CsCr5Se8 (cesium chromium selenide) (C2/m) by r2SCAN → cell volume V (Z = 2) 627.6 Å³
Ba2TiSnO6 (Fm-3m) by MACE-MPA-0 (machine-learned potential) → cell volume V (Z = 4) 550.7 Å³
La2Be2O5 (C2/c) by HSEsol → cell volume V 399.2 Å³, number of atoms in the cell 36, volume per atom 11.09 Å³
rock-salt strontium sulfide by PBE → cell volume V (8 atoms) 222.6 Å³, volume per atom 27.82 Å³
In2Al2PAs3 (R3m) by GFN1-xTB (tight binding) → cell volume V (hexagonal axes) 572.6 Å³, number of formula units Z 3
ScHf3ZrAlN2 (P3m1) by SevenNet-l3i5 (machine-learned potential) → cell volume V (8 atoms) 133.4 Å³
CaZnGa3 intermetallic (I4mm) by r2SCAN+SOC → cell volume V 190.8 Å³, number of atoms in the cell 10
Cs2PdAu2 intermetallic (Cmce) by r2SCAN+rVV10 → cell volume V 592.8 Å³, number of formula units Z 4